Simulation summary

Within DFT (LDA), Zr2Cu3Si (space group #166) (remark: doubtful: a missing or small moment may come from starting with too little spin, or none) is found to have a total magnetic moment of 0.00 μB/formula unit.
LiIrO3 (space group #161) was studied in DFT (r2SCAN), where its total magnetic moment equals 0.00 μB/formula unit.
Fe3Pt7 (space group #12) was studied in DFT (r2SCAN), where its total magnetic moment equals 12.29 μB/formula unit.
Within r2SCAN+U, BaTiF5 (space group #74) is found to have a total magnetic moment of 0.00 μB/formula unit.
Within DFT (r2SCAN), Hf5ZnB8 (space group P-6m2) is found to have a total magnetic moment of 0.00 μB/formula unit.
Within DFT (r2SCAN), TiNb2Se (space group P4/nmm) is found to have a total magnetic moment of 0.00 μB/formula unit.
Within PBE0, Co3O4 (space group Fd-3m) (remark: in its own antiferromagnetic order) is found to have a total magnetic moment of 0.00 μB/formula unit.
Within r2SCAN+rVV10, V7Si4Se18 (space group #12) (remark: the magnetic order is undecided) is found to have a total magnetic moment of 9.00 μB/formula unit.
DyCu2Si2 (space group #139) was studied in DFT (r2SCAN) (remark: 4f moments left out), where its total magnetic moment equals 0.00 μB/formula unit.
Within DFT (r2SCAN), YSc5Pd4 (space group P4/mmm) is found to have a total magnetic moment of 0.00 μB/formula unit.
Ba2MnTeO6 (space group #225) was studied in HSE12s (remark: not the ground state), where its total magnetic moment equals 5.0 μB/formula unit.
Within DFT (r2SCAN), ZrRhSn (space group #216) is found to have a total magnetic moment of 0.00 μB/formula unit.
Within DFT (r2SCAN), ZrCd (space group P4/nmm) is found to have a total magnetic moment of 0.00 μB/formula unit.
PdNi12Ag3 (space group #123) was studied in DFT (PBEsol) (remark: another spin order may be lower), where its total magnetic moment equals 6.55 μB/formula unit.
Within r2SCAN+rVV10, TiW7 (space group #123) is found to have a total magnetic moment of 0.00 μB/formula unit.
Within r2SCAN+rVV10, LaTe2S (space group #63) is found to have a total magnetic moment of 0.00 μB/formula unit.
BiRuO4 (space group #13) was studied in DFT (r2SCAN), where its total magnetic moment equals 0.00 μB/formula unit.
Within hybrid DFT (HSE06), kesterite Cu2ZnSnSe4 is found to have a total magnetic moment of 0.00 μB/formula unit.
Within DFT (r2SCAN), TiNi14Al (space group #123) is found to have a total magnetic moment of 7.19 μB/formula unit.
Within DFT (r2SCAN), Pa2USi (space group #140) (remark: the magnetic order is undecided) is found to have a total magnetic moment of 0.00 μB/formula unit.
Within r2SCAN+U+rVV10, NaAgMnCl4 (space group #10) (remark: the magnetic order is undecided) is found to have a total magnetic moment of 0.00 μB/formula unit.
Mg2TiS4 (space group #65) was studied in hybrid DFT (HSE06), where its total magnetic moment equals 0.00 μB/formula unit.
Mn3Pt2Te6I2 (space group #164) was studied in r2SCAN+rVV10 (remark: the magnetic order is undecided), where its total magnetic moment equals 5.00 μB/formula unit.
Within rMS-RPBEl, MnRu3Ga4 (space group #123) (remark: another spin order may be lower) is found to have a total magnetic moment of 2.80 μB/formula unit.